First-principles data

- Y₃PdNiCuAl₃ in P6̄: DFT (r2SCAN) resistivity from phonons at 300 K (in the basal plane) 39.35 μΩ cm, resistivity from phonons at 300 K (along c) 25.28 μΩ cm, electron-phonon coupling constant λ 0.388, electrons' mean free path at 300 K 5.013 nm
- PtAlSi in P4/nmm: DFT (r2SCAN) resistivity from phonons at 300 K (in the basal plane) 10.74 μΩ cm, resistivity from phonons at 300 K (along c) 17.82 μΩ cm, electron-phonon coupling constant λ 0.549, electrons' mean free path at 300 K 9.740 nm
- TiTaAgC in R3m: DFT (PBEsol) (remark: doubtful) resistivity from phonons at 300 K (in the basal plane) 53.76 μΩ cm, resistivity from phonons at 300 K (along c) 91.67 μΩ cm, electron-phonon coupling constant λ 0.196, electrons' mean free path at 300 K 8.931 nm
- YCo₂BGe in I4mm: DFT (r2SCAN) resistivity from phonons at 300 K (in the basal plane) 29.19 μΩ cm, resistivity from phonons at 300 K (along c) 11.41 μΩ cm, electron-phonon coupling constant λ 0.305, electrons' mean free path at 300 K 7.025 nm
- YNi₆P₄ in P6̄m2: DFT (r2SCAN) resistivity from phonons at 300 K (in the basal plane) 43.41 μΩ cm, resistivity from phonons at 300 K (along c) 24.01 μΩ cm, electron-phonon coupling constant λ 0.311, electrons' mean free path at 300 K 5.474 nm
- LaTiAlGe₂ in I4̄m2: DFT (PBEsol) (remark: doubtful) resistivity from phonons at 300 K (in the basal plane) 77.11 μΩ cm, resistivity from phonons at 300 K (along c) 63.25 μΩ cm, electron-phonon coupling constant λ 0.251, electrons' mean free path at 300 K 5.337 nm
- Nb₂RuMo₄ in R3m: DFT (r2SCAN) resistivity from phonons at 300 K (in the basal plane) 32.04 μΩ cm, resistivity from phonons at 300 K (along c) 28.23 μΩ cm, electron-phonon coupling constant λ 0.601, electrons' mean free path at 300 K 4.679 nm